Computed values

SrY2Si2S8 (Cc) by r2SCAN => bulk modulus 45 GPa
Ba6Te3SeS2 (C2/m), K_Ba defect, crystallographic position 8j, x/a = 0.25, y/b = 0.33, z/c = 0.73 by r2SCAN+rVV10 with HSE06 band edges (remark: further charges may be stable) => zero phonon line (electron capture at charge 0) 1.93 eV, relaxation energy (electron capture at charge 0) 0.32 eV, mean phonon energy (electron capture at charge 0) 15 meV, lower bound on the Huang Rhys factor (electron capture at charge 0) 21.4, classical barrier to nonradiative capture (electron capture at charge 0) 2.03 eV, emission peak if radiative (electron capture at charge 0) 1.61 eV
RbTl3Ce2S6 (C2/m) by r2SCAN+rVV10 => hole mass (along b) 2.2 m_e, hole mass (at 5° from c) 2.6 m_e, hole mass (at 5° from the normal to the bc plane) 11 m_e
Sc2Mn2Si2C (C2/m) by r2SCAN => elastic constant (C46) 0.3 GPa
zircon-type hafnium orthosilicate, (Si_Hf–Al_Si) defect complex by HSE06 (remark: Al_Si–Si_Hf can rearrange into a lower defect; the host may rearrange around Al_Si–Si_Hf(+2); the host may rearrange around Si_Hf(+2)) => binding energy (positive if they attract) (Al_Si(0) + Si_Hf(+2) → Al_Si–Si_Hf(+2)) 0.78 eV
CaC2 (calcium acetylide) (Immm) by HSE06 => electronic permittivity 3.52, refractive index 1.88, birefringence 0.247, reflectance below the gap 0.093, electronic polarisability 5.34 Å³ per formula unit; vs expt.: CaC2 (I4/mmm): refractive index = 1.75; CaC2 (orthorhombic): size of the birefringence = 0.05
SrLaMgRuO6 (Pc) by r2SCAN => electron density of states mass 18 m_e, effective density of conduction states at 300 K 1.9e+21 per cm³, distance to the next conduction band of its spin 0.00 eV, hole mass 10 m_e, hole density of states mass 12 m_e, effective density of valence states at 300 K 1.1e+21 per cm³
CsInSnCl6 (P312), Mössbauer hyperfine parameters of 119Sn by r2SCAN+rVV10 => isomer shift against CaSnO3 or SnO2 (Sn) 4.41 mm/s, quadrupole splitting (Sn) -0.19 mm/s, field gradient Vzz (Sn) 2.26 ×10²¹ V/m², field gradient's asymmetry (Sn) 0.00
C15H8Cl2Fe2O7 (P-1) by r2SCAN+rVV10 => mean Bader charge (Fe) 0.87 e, mean Bader charge (H) 0.08 e, mean Bader charge (C) 0.42 e, mean Bader charge (O) -1.19 e, mean Bader charge (Cl) -0.22 e
Sr4CoHfO8 (Cmmm) by r2SCAN+U => electrons per atom (filled shells, Co 3d) 6.9, band centre from the valence band top (filled shells, Co 3d) -3.50 eV, electrons per atom (filled shells, Hf 5d) 1.9, band centre from the valence band top (filled shells, Hf 5d) -2.93 eV, electrons per atom (filled shells, O 2p) 5.1, band centre from the valence band top (filled shells, O 2p) -1.72 eV
Hf2NbN (Cmmm) by MACE-MPA-0 (machine-learned potential) (remark: without LO-TO splitting) => top optical phonon 466 cm-1
ordered MoS1.5Te0.5 (P2/m), neutral S_i defect, 24 atoms per supercell by HSEsol (remark: doubtful: the cell, or its vacuum, may be too small for this result) => calculated widest gap near the Fermi level 0.367 eV, calculated gap between filled and empty levels 0.367 eV
SnTeSe (P3m1) by rev-vdW-DF2 => volume 28 Å³/atom
ordered WSe0.5S1.5 (Pm), V_W defect, 1b site (0.49, 0.5, 1.0), under growth conditions most favorable to the defect by r2SCAN+rVV10 with HSE06 band edges (remark: further charges may be stable) => formation energy with Fermi level at valence band top (charge +2) 5.37 eV, formation energy with Fermi level at valence band top (charge +1) 4.57 eV, formation energy with Fermi level at valence band top (charge 0) 4.38 eV, formation energy with Fermi level at valence band top (charge -1) 4.79 eV, formation energy with Fermi level at valence band top (charge -2) 5.62 eV, formation energy with Fermi level at valence band top (charge -3) 6.92 eV
BaZn (Pnma) by r2SCAN with the coupling to phonons => Sommerfeld coefficient γ in r2SCAN 7.25 mJ/(mol K²)
BaScNi2Si2 (P4mm) by rev-vdW-DF2 => volume 20 Å³/atom